DFT results

## Ag2MoO4 (space group Cm)
r²SCAN results
hull distance: 52 meV atom⁻¹
atomization energy per atom: 4.51 eV per atom
crystallographic density D_x: 6.25 g/cm^3
measured: Ag2MoO4 (cubic, Fd-3m): density = 6.18 g/cm³ (298 K)

## Tm2Te3 (space group Fddd)
r²SCAN+rVV10 results
remark: 4f levels left out
hull distance: 0.0 meV atom⁻¹
crystallographic density D_x: 7.25 g/cm^3
formation energy per atom including spin-orbit coupling: -1.619 eV per atom

## Na2Pt(SeO3)2 (space group C2/m)
r²SCAN results
hull distance: 34 meV atom⁻¹
atomization energy per atom: 3.86 eV per atom
crystallographic density D_x: 4.73 g/cm^3
formation energy per atom including spin-orbit coupling: -1.139 eV per atom

## KEr2CuS4 (space group Cmcm)
r²SCAN results
remark: 4f levels left out
hull distance: 0.0 meV atom⁻¹
crystallographic density D_x: 5.30 g/cm^3

## Rb3NbTe2Se2 (space group Fmm2)
r²SCAN+rVV10 results
hull distance: 30 meV atom⁻¹
atomization energy per atom: 3.60 eV per atom
crystallographic density D_x: 4.07 g/cm^3
formation energy per atom including spin-orbit coupling: -1.134 eV per atom

## AgCdRhCl6 (space group P-31c)
r²SCAN results
hull distance: 13 meV atom⁻¹
atomization energy per atom: 2.89 eV per atom
crystallographic density D_x: 4.28 g/cm^3

## CsTlPbS2 (space group C2/m)
r²SCAN+rVV10 results
hull distance: 65 meV atom⁻¹
atomization energy per atom: 3.24 eV per atom
crystallographic density D_x: 5.95 g/cm^3
formation energy per atom including spin-orbit coupling: -0.703 eV per atom

## C17H16BrClN2Pt (space group P-1)
r²SCAN+rVV10 results
hull distance: 242 meV atom⁻¹
atomization energy per atom: 4.95 eV per atom
crystallographic density D_x: 2.27 g/cm^3
formation energy per atom including spin-orbit coupling: -0.030 eV per atom